Electrons in the conduction band of Sr₂LaTaO₆ (#14) was studied in HSE06 + SOC, where its (S²σ/τ)_max at T = 300 K subject to abs(S) ≥ 100 μV/K equals 3.9 ×10¹⁰ W/(m K² s).
Within r²SCAN, La₂CoCuO₆ (#148) (remark: doubtful) is found to have a magnetization M of 0.14 μ_B/atom.
Within HSE, GdScH₂Cl₄ (#187) is found to have a calculated band gap of 4.21 eV.
fergusonite thulium niobate was studied in r²SCAN, where its volume per atom equals 11.9 Å³ per atom.
Within r²SCAN, Pt₂Ga (#194) (in the Pt₂Al lattice) is found to have a calculated band gap of 0.00 eV.
Within r²SCAN, Y₃NiPdCuAl₃ (#174) (remark: metallic, and in good metals electrons carry most of the heat) is found to have a κel at 300 K from the Wiedemann–Franz relation of 22 W/mK, a K/G of 2.33, a longitudinal acoustic velocity of 5.16 km/s, a shear-wave speed cs of 2.70 km/s, a vm of 3.02 km/s, a Debye temperature θD of 336 K and a minimum lattice thermal conductivity of 0.82 W/mK.
Within r²SCAN, PbBiVO₅ (#12) is found to have a Vzz(V) of -2.48 ×10²¹ V/m², an EFG asymmetry parameter η at the V site of 0.32, an abs(CQ) for V of 3.11 MHz and a V NQR frequency ν_NQR (highest line) of 0.660 MHz.
Within r²SCAN, Mg₆MnS₈ (#225) is found to have a max. atomic moment of 3.12 μB, a volume magnetization μ0M of 0.00 T and an energy of the lowest non-ferromagnetic order relative to the ferromagnetic state of -6 meV per magnetic atom.